Computed values

Q: What does self-consistent phonons (a learned potential corrected by r2SCAN, on DFT's structure as the potential relaxed it when warm) give for ScCoSi (Pnma) (temperature: 300)?
A: The static frequency of the softest supercell mode at 300 K from SCPH with an r2SCAN-corrected MLIP is 90 cm⁻¹, the static frequency of the softest cell-doubling mode at 300 K (SCPH, r2SCAN-corrected potential) is 90 cm⁻¹, the lowest static optical phonon frequency at Γ (SCPH, r²SCAN-corrected potential, 300 K) is 147 cm⁻¹, the anharmonicity measure σ including zero-point motion at 300 K from SCPH with an r2SCAN-corrected potential is 0.17, the equilibrium volume at 300 K (SCPH, r2SCAN-corrected MLIP) is 14.54 Å3/atom and the vibrational free energy F<sub>vib</sub> at T = 300 K (SCPH, r²SCAN-corrected ML potential) is 15.4 meV per atom.